At the PBEsol, quasi-harmonic to first order, at constant pressure, with the electrons' part, if any level, Pr2MgAu4Hg2 in R-3m shows a heat capacity at constant pressure at 300 K by PBEsol of 229.5 J/(mol K).
According to PET-MAD, harmonic (on a structure that the potential relaxed and DFT didn't), V3O in C2/m (element: O) has a ratio of the lowest phonon gap's upper edge to its lower (1 if there is no gap) by a learned potential of 1.09, a zero-point energy by a learned potential of 54.9 meV per atom, a vibrational entropy at 298 K by a learned potential of 80.4 J/(mol K), a harmonic heat capacity at 298 K by a learned potential of 83.6 J/(mol K), a mean frequency of O's vibrations by a learned potential of 434 cm⁻¹ and a root-mean-square displacement of O along one axis at 298 K by a learned potential of 0.068 Å.
According to r2SCAN, quasi-harmonic to first order, at constant pressure, with the electrons' part, if any, Sr2CuO2Cl in R-3m has a heat capacity at constant pressure at 300 K by r2SCAN of 132.6 J/(mol K).
According to PBEsol, harmonic, CaAc2P2 in P4/nmm has a ratio of the lowest phonon gap's upper edge to its lower (1 if there is no gap) by PBEsol of 1.11, a zero-point energy by PBEsol of 25.9 meV per atom and a vibrational entropy at 298 K by PBEsol of 194.0 J/(mol K).
At the GGA-PBEsol level, SrMg2Sb2 in P-3m1 shows an entropy at 298.15 K of 188.25 J/(mol K).
At the GGA-PBEsol level, hcp Hf in P63/mmc shows a mean linear thermal expansion coefficient at 300 K of 6.426 10⁻⁶/K, a mean Grüneisen parameter at 300 K of 1.149, a heat capacity at constant pressure at 300 K of 25.17 J/(mol K) and an entropy at 298.15 K of 44.86 J/(mol K). As measured, it has a linear thermal expansion coefficient of 6.1 10⁻⁶/K (293 to 1273 K, random polycrystalline orientation), a Grüneisen parameter of 0.98, a heat capacity of 6.15 cal/(mol K) (hcp, 298.15 K) and a standard entropy of 44 J/(mol K) (298 K).
According to PET-OMAD-S (machine-learned potential), MgLiBi in F-43m has a lowest optical phonon at the zone centre (negative if imaginary) of 119.9 cm⁻¹, a mean linear thermal expansion coefficient at 300 K of 37.81 10⁻⁶/K, a mean Grüneisen parameter at 300 K of 2.634, a heat capacity at constant pressure at 300 K of 74.34 J/(mol K) and an entropy at 298.15 K of 110.73 J/(mol K).
At the GGA-PBEsol level, zinc-blende ZnSe in F-43m shows a mean linear thermal expansion coefficient at 300 K of 7.505 10⁻⁶/K, a mean Grüneisen parameter at 300 K of 0.838, a heat capacity at constant pressure at 300 K of 47.56 J/(mol K) and an entropy at 298.15 K of 72.38 J/(mol K). In the lab, it shows a linear thermal expansion coefficient of 7 10⁻⁶/K (300 K), a Grüneisen parameter of 0.75 (high-temperature value, thermal expansion), a heat capacity of 49 J/(mol K) (300 K) and a standard entropy of 16.8 cal/(mol K) (298 K).
At the a learned potential, harmonic, at constant volume, on a structure that the potential relaxed and DFT didn't level, Heusler Ni2MnGe in Fm-3m shows a harmonic heat capacity at 298 K by a learned potential of 93.6 J/(mol K).
According to PET-OMAD-S (machine-learned potential), TiNbC2 in P4/mmm has a lowest optical phonon at the zone centre (negative if imaginary) of 248.6 cm⁻¹, a mean linear thermal expansion coefficient at 300 K of 7.277 10⁻⁶/K, a thermal expansion coefficient across the c axis at 300 K of 7.510 10⁻⁶/K, a thermal expansion coefficient along the c axis at 300 K of 6.811 10⁻⁶/K, a mean Grüneisen parameter at 300 K of 1.964 and a heat capacity at constant pressure at 300 K of 72.92 J/(mol K).
At the PBEsol, harmonic level, famatinite-type Cu3SbSe4 shows a vibrational entropy at 298 K by PBEsol of 313.6 J/(mol K), a lowest phonon among the waves that double the cell (negative if imaginary) by PBEsol of 38 cm⁻¹, a highest phonon at Γ without the LO shift by PBEsol of 208 cm⁻¹, a mean phonon frequency by PBEsol of 138 cm⁻¹, a zero-point energy by PBEsol of 25.7 meV per atom and a ratio of the lowest phonon gap's upper edge to its lower (1 if there is no gap) by PBEsol of 1.05. Experimentally, it has a standard entropy of 358 J/(mol K) (298 K, EMF).
At the PBEsol, quasi-harmonic to first order, at constant pressure level, BeSi2As2 in I-4m2 shows a heat capacity at constant pressure at 300 K by PBEsol of 102.0 J/(mol K).
At the PET-OMAD-S (machine-learned potential) level, Mo3W in Fm-3m shows a mean linear thermal expansion coefficient at 300 K of 5.321 10⁻⁶/K, a mean Grüneisen parameter at 300 K of 1.708, a heat capacity at constant pressure at 300 K of 94.16 J/(mol K) and an entropy at 298.15 K of 120.36 J/(mol K).
At the PBEsol, quasi-harmonic to first order, at constant pressure, with the electrons' part, if any level, RuPd3Al4 in Im-3m shows a heat capacity at constant pressure at 300 K by PBEsol of 189.6 J/(mol K).
At the GGA-PBEsol level, Au2Al3Ga in Pn-3m shows a mean linear thermal expansion coefficient at 300 K of 11.29 10⁻⁶/K, a mean Grüneisen parameter at 300 K of 1.751, a heat capacity at constant pressure at 300 K of 142.56 J/(mol K) and an entropy at 298.15 K of 196.14 J/(mol K).
According to PET-OMAD-S (machine-learned potential), Pb2CdS2Se in P-3m1 has a lowest optical phonon at the zone centre (negative if imaginary) of 48.62 cm⁻¹, a mean linear thermal expansion coefficient at 300 K of 23.31 10⁻⁶/K, a thermal expansion coefficient across the c axis at 300 K of -2.955 10⁻⁶/K, a thermal expansion coefficient along the c axis at 300 K of 75.84 10⁻⁶/K, a mean Grüneisen parameter at 300 K of 2.506 and a heat capacity at constant pressure at 300 K of 153.12 J/(mol K).